[r2SCAN meta-GGA] LuHO (F-43m): E above hull = 0.0 meV/atom, energy of cohesion = 5.64 eV/atom, crystallographic density Dx = 9.37 g/cm³
[r2SCAN meta-GGA] MgAg6Ga (P4/mmm): DOS at the Fermi level = 0.26 per eV per atom
[HSE06 hybrid DFT] TiO₂ glass, Sc(Ti) defect (remark: this method missed its lab check; a learned potential made the glass; only 3 of 6 sites gave a value): standard deviation over sites of the vertical charge transition level above the VBM, charge 0 to -1 = 0.45 eV
[r²SCAN with HSE06 band edges] zinc beryllium selenide (ZnBe₂Se₃) (Cc), Beᵢ defect (remark: further charges may be stable): double donor level (+2/+1) above Ev = 2.47 eV, double donor level (+2/+1) below Ec = 1.07 eV, transition level (+1/-1) above Ev = 2.69 eV, transition level (+1/-1) below Ec = 0.84 eV, double acceptor level (-1/-2) above Ev = 2.77 eV, double acceptor level (-1/-2) below Ec = 0.77 eV
[HSE06 hybrid DFT] Cd4HgS4Te (Imm2), -1% biaxial strain in the (001) plane: computed energy gap = 1.00 eV
[r2SCAN meta-GGA] DyFe2SiC (Cmcm), (100) surface, ending in DyFe2SiC over DyFe2SiC (remark: 4f moments left out): Fe magnetic moment (topmost sites, within atomic spheres) = 2.09 Bohr magnetons
[r2SCAN meta-GGA] iron cobalt germanide (FeCo₄Ge) (C2/m): modulus of rigidity (G) = 88.7 GPa, Young's modulus = 229 GPa, Poisson coefficient = 0.29, crystallographic density Dx = 8.78 g/cm³, bulk modulus (K) = 182 GPa, universal elastic anisotropy index = 1.4
[r2SCAN meta-GGA] LaPtCuIn₂ intermetallic (P4/nmm): N(EF) including spin-orbit coupling = 0.69 per eV per atom